{"compound": "Ru4Y5Si14", "space_group": "P21/c", "system": "ruthenium-99 Mössbauer spectra", "method": "DFT (r2SCAN)", "mean isomer shift δ with respect to metallic ruthenium [mm/s]": -0.21}
{"compound": "Al6Ru5Ni", "space_group": "Immm", "system": "ruthenium-99 Mössbauer spectra", "method": "DFT (r2SCAN)", "mean isomer shift δ with respect to metallic ruthenium [mm/s]": -0.40}
{"compound": "RhRu4Zr5", "space_group": "P4/mmm", "system": "ruthenium-99 Mössbauer spectra", "method": "DFT (r2SCAN)", "mean isomer shift δ with respect to metallic ruthenium [mm/s]": -0.05}
{"compound": "Ru6ScAs4", "space_group": "P-6m2", "system": "ruthenium-99 Mössbauer spectra", "method": "DFT (r2SCAN)", "mean isomer shift δ with respect to metallic ruthenium [mm/s]": -0.56}
{"compound": "Ru8Y3B6", "space_group": "Fmmm", "system": "ruthenium-99 Mössbauer spectra", "method": "DFT (r2SCAN)", "mean isomer shift δ with respect to metallic ruthenium [mm/s]": -0.12}
{"compound": "Pt2Rh6Ru3", "space_group": "P-1", "system": "ruthenium-99 Mössbauer spectra", "method": "DFT (r2SCAN)", "mean isomer shift δ with respect to metallic ruthenium [mm/s]": -0.11}
{"compound": "PtRu3Y2Si4", "space_group": "P-4m2", "system": "ruthenium-99 Mössbauer spectra", "method": "DFT (r2SCAN)", "mean isomer shift δ with respect to metallic ruthenium [mm/s]": -0.31}
{"compound": "VMnRu4Si2", "space_group": "R-3m", "system": "99Ru Mössbauer spectrum", "method": "DFT (r2SCAN)", "mean isomer shift δ with respect to metallic ruthenium [mm/s]": -0.35}